Q: What does DFT (PBEsol) give for tetragonal ordered In0.25Ga0.75P0.5As0.5 (#115)?
A: The min. optical phonon freq. at Γ (imag. as negative) is 51.53 1/cm, the mean linear thermal expansivity at room temperature is 5.432 ppm/°C, the average Grüneisen parameter at room temperature is 0.702, the Cp (300 K) is 45.70 J/(mol K) and the entropy at 298.15 K is 62.68 J/(mol K).

Task: estimate the r²SCAN+rVV10 result for Sb15Se70Si15 glass (remark: a learned potential made the glass).
Answer: vibrational entropy (300 K) 4.85 k_B per atom and zero-point vibrational energy (ZPVE) 30.4 meV atom⁻¹

Task: estimate the r2SCAN meta-GGA result for Cu2Al3.
Answer: relative volume change upon formation from the pure elements 2.93 %, formation enthalpy ΔHf -93.0 kJ/mol and E(compound) − E(competing phases) -0.90 kJ/mol

Task: estimate the r2SCAN meta-GGA result for tetragonal Au3PdTi8 (#123).
Answer: E_hull 51 meV atom⁻¹, cohesive energy per atom 4.71 eV/atom, density of states at the Fermi level 0.53 per eV per atom, γ_bare 14.9 mJ/(mol K²), theoretical density 8.93 g/cm3 and DFT+SOC formation energy -0.403 eV/atom